Computed values

Within vdW-DF3-opt2, 2H-AgInO$_{2}$ is found to have a volume of the conventional unit cell of 119.1 Å³ and a number of formula units Z of 2.
Within SevenNet-l3i5 (machine-learned potential), Mg$_{3}$S$_{5}$SeZn$_{3}$ (space group No. 1) is found to have a volume of the conventional unit cell (12 atoms) of 267.1 Å³ and a volume per atom of 22.26 Å³.
Within r²SCAN, Co$_{3}$Ru$_{3}$TaTi (space group No. 99) is found to have a volume of the conventional unit cell (8 atoms) of 103.3 Å³.
PtSiTa (space group No. 189) was studied in LAK, where its volume of the conventional unit cell (9 atoms) equals 139.3 Å³.
Within r²SCAN+rVV10, Ag$_{4}$CaMg$_{2}$ (space group No. 139) is found to have a volume of the conventional unit cell of 279.6 Å³ and a number of formula units Z of 2.
alpha-AlF$_{3}$ was studied in PET-OMat-S (machine-learned potential), where its volume of the conventional unit cell (hexagonal axes) equals 277.9 Å³ and its number of atoms in the cell equals 24.
Within PET-MAD-S 1.6+D3(BJ) (machine-learned potential), BaHf$_{2}$O$_{6}$Sr (space group No. 123) is found to have a volume of the conventional unit cell of 141.3 Å³, a number of atoms in the cell of 10 and a volume per atom of 14.13 Å³.
Within r²SCAN, GeLu (space group No. 63) is found to have a volume of the conventional unit cell of 167.6 Å³ and a number of atoms in the cell of 8.
Within HSE06, Be$_{3}$Hg$_{2}$Se$_{3}$Te$_{2}$ (space group No. 8) is found to have a volume of the conventional unit cell of 469.7 Å³ and a number of formula units Z of 2.
Within PBEsol, GeSi5N8 (space group Pm) is found to have a volume of the conventional unit cell of 150.8 Å³ and a number of formula units Z of 1.
C$_{16}$H$_{8}$F$_{2}$N$_{2}$S$_{2}$ (space group No. 14) was studied in r²SCAN+D3(BJ), where its volume of the conventional unit cell (Z = 2) equals 675.4 Å³.
LiScPdGe (space group P4222) was studied in PBEsol, where its volume of the conventional unit cell (Z = 4) equals 256.5 Å³ and its volume per atom equals 16.03 Å³.
Bi$_{2}$Cs$_{3}$Li$_{3}$ (space group No. 166) was studied in r²SCAN, where its volume of the conventional unit cell (hexagonal axes) equals 1005 Å³ and its number of formula units Z equals 3.
Within r²SCAN, Zr3Mo2 (space group I4/mmm) is found to have a volume of the conventional unit cell of 196.8 Å³ and a number of atoms in the cell of 10.
Within r²SCAN, Lu$_{3}$Pt$_{4}$ (space group No. 148) is found to have a volume of the conventional unit cell (hexagonal axes) of 810.6 Å³ and a number of atoms in the cell of 42.
Al$_{2}$Ir$_{4}$MoW (space group No. 123) was studied in r²SCAN, where its volume of the conventional unit cell equals 113.2 Å³ and its number of formula units Z equals 1.